First-principles data

When AlSbO4 [Cmmm] is calculated with r²SCAN, the shear modulus is 135 GPa, the Young's modulus is 337 GPa, the Poisson ratio is 0.25, the density is 5.77 g/cm³, the hydrostatic bulk modulus is 220 GPa and the universal anisotropy index is 1.1.

We ran r²SCAN on Y2MgIr4Si3 [P-4m2] and found that its shear modulus is 51.9 GPa, its Young's modulus is 141 GPa, its Poisson ratio is 0.36, its density is 10.3 g/cm³, its hydrostatic bulk modulus is 170 GPa and its universal anisotropy index is 0.71.

We ran r²SCAN on Ti3Pd4As4 [Pm] and found that its shear modulus is 52.0 GPa, its Young's modulus is 139 GPa, its Poisson ratio is 0.33, its density is 7.86 g/cm³, its hydrostatic bulk modulus is 135 GPa and its universal anisotropy index is 0.30.

When C18H28Br2 [P-1] is calculated with r2SCAN+rVV10, the shear modulus is 5.8 GPa, the Young's modulus is 15.0 GPa, the Poisson ratio is 0.30, the density is 1.60 g/cm³, the hydrostatic bulk modulus is 11.5 GPa and the universal anisotropy index is 3.3.

We ran r²SCAN on CoCr4Te8 [P-3m1] and found that its shear modulus is 23.8 GPa, its Young's modulus is 60.4 GPa, its Poisson ratio is 0.27, its density is 6.54 g/cm³, its hydrostatic bulk modulus is 41.9 GPa and its universal anisotropy index is 0.60.

We ran r²SCAN on Ba6MgIn5 [Cmmm] and found that its shear modulus is 14.0 GPa, its Young's modulus is 34.7 GPa, its Poisson ratio is 0.24, its density is 4.99 g/cm³, its hydrostatic bulk modulus is 22.6 GPa and its universal anisotropy index is 1.7.

We ran r²SCAN on Y3AlO6 [Cmc21] and found that its shear modulus is 71.0 GPa, its Young's modulus is 184 GPa, its Poisson ratio is 0.30, its density is 4.96 g/cm³, its hydrostatic bulk modulus is 151 GPa and its universal anisotropy index is 0.33.

We ran r2SCAN+rVV10 on Ba2Au3InBi4 [P-4m2] and found that its shear modulus is 12.4 GPa, its Young's modulus is 34.7 GPa, its Poisson ratio is 0.40, its density is 10.1 g/cm³, its hydrostatic bulk modulus is 56.4 GPa and its universal anisotropy index is 0.71.

When ordered ScGa0.5Al1.5 [Pmm2] is calculated with r²SCAN, the shear modulus is 72.5 GPa, the Young's modulus is 172 GPa, the Poisson ratio is 0.18, the density is 3.71 g/cm³, the hydrostatic bulk modulus is 89.6 GPa and the universal anisotropy index is 0.20.

When CaLa2Au3 [Cmmm] is calculated with r²SCAN, the shear modulus is 21.7 GPa, the Young's modulus is 58.2 GPa, the Poisson ratio is 0.34, the density is 9.71 g/cm³, the hydrostatic bulk modulus is 61.7 GPa and the universal anisotropy index is 0.09.

We ran r²SCAN on EuFe2Al8 [Pbam] and found that its shear modulus is 70.4 GPa, its Young's modulus is 168 GPa, its Poisson ratio is 0.19, its density is 4.41 g/cm³, its hydrostatic bulk modulus is 91.3 GPa and its universal anisotropy index is 0.07.

When CuMnTiS4 [Imma] is calculated with r²SCAN, the shear modulus is 34.4 GPa, the Young's modulus is 91.3 GPa, the Poisson ratio is 0.33, the density is 3.94 g/cm³, the hydrostatic bulk modulus is 88.0 GPa and the universal anisotropy index is 0.54.

We ran r²SCAN on ZrN [P63/mmc] and found that its shear modulus is 175 GPa and its Young's modulus is 427 GPa. Experiment gives ZrN (Fm-3m) a shear modulus of 160 GPa. Experiment gives ZrN (cubic, Fm-3m) a Young's modulus of 500 GPa.

We ran r2SCAN+rVV10 on In4BiSb3 [P-43m] and found that its shear modulus is 21 GPa and its Young's modulus is 54 GPa.

We ran r²SCAN on PrMnB4 [Pbam] and found that its shear modulus is 159 GPa, its Young's modulus is 361 GPa, its Poisson ratio is 0.13, its density is 6.19 g/cm³, its hydrostatic bulk modulus is 162 GPa and its universal anisotropy index is 0.18.

We ran r²SCAN on Hf3WN6 [Ia-3] and found that its shear modulus is 131 GPa and its Young's modulus is 334 GPa.